[DFT-PBEsol] Mg5In6Ga (Immm), (001) surface, 13.5 Å film (remark: doubtful): density of states within about 0.2 eV of the Fermi level = 0.432 states/eV per atom
[DFT-r2SCAN] Co2Sc2Pa (Immm): volume = 18.1 Å³/atom
[DFT-r2SCAN] NiYSb (F-43m): energy of formation = -0.99 eV/atom
[DFT-PBEsol] Al2InScN4 (C2/m): lowest optical phonon at the zone centre (negative if imaginary) = 163.8 cm⁻¹, mean electronic relative permittivity = 7.522, long-wavelength refractive index (mean over directions) = 2.743
[DFT-r2SCAN] CsPdF3 (Pm-3m): vibrational free energy (50 K) = 35 meV/atom, vibrational free energy (100 K) = 31 meV/atom, vibrational free energy (200 K) = 13 meV/atom, vibrational free energy (298 K) = -15 meV/atom, vibrational free energy (600 K) = -144 meV/atom, vibrational free energy (1000 K) = -374 meV/atom
[DFT-HSE06] C9H10N4S2 (P-1), Vac(H), Wyckoff site 2i, x = 0.13, y = 0.06, z = 0.0: transition level above valence band (+1/0) = 0.27 eV, transition level below conduction band (+1/0) = 3.94 eV, transition level above valence band (0/-1) = 3.09 eV, transition level below conduction band (0/-1) = 1.12 eV
[DFT-HSE06] Fe(H2PO4)3 (R-3c): sizes of the largest moments within atomic spheres (Fe) = 4.14 μB
[mTASK] C28H16N2 (C2/c): calculated smallest direct gap = 1.974 eV
[DFT-r2SCAN] Ba2PtNpO6 (C2/m): nearest neighbours (Np–O) = 1.97 Å, nearest neighbours (Pt–O) = 2.01 Å, nearest neighbours (Ba–O) = 2.65 Å
[r2SCAN+U] NiScRhO5 (P-1): calculated band gap = 0.00 eV
[r2SCAN+rVV10] P-4m2 InGaAs2(112) [zincblende (110)] on I4/mmm Bi2O2Se(103): work of separation = 0.860 J/m², shortest distance across = 1.90 Å, interface dipole = 0.334 eV
[DFT-r2SCAN] InIrCa3 (Fmmm): width of hyperbolic range = 0.00 eV, mean interband ε2 from 800 to 2500 nm = 25
[DFT-r2SCAN] GaMg4Y5 (P4/mmm): wavelength (dip in reflectance) = 480 nm, reflectance (dip in reflectance) = 52 %
[DFT-r2SCAN] PdNi3Si4 (P2_1/m): rms displacement at 298 K (Ni, a) = 0.066 Å, rms displacement at 298 K (Ni, b) = 0.079 Å, rms displacement at 298 K (Ni, c) = 0.067 Å, rms displacement at 298 K (Pd, a) = 0.061 Å, rms displacement at 298 K (Pd, b) = 0.077 Å, rms displacement at 298 K (Pd, c) = 0.064 Å
[DFT-r2SCAN] Ba3Te2O9 (P63/mmc), at 600 K: lattice thermal conductivity (a) = 1.1 W/(m K), lattice thermal conductivity (b) = 1.1 W/(m K), lattice thermal conductivity (c) = 1.4 W/(m K)
[DFT-r2SCAN] NiPd3Cu2 (Cmmm): energy of formation = -0.07 eV/atom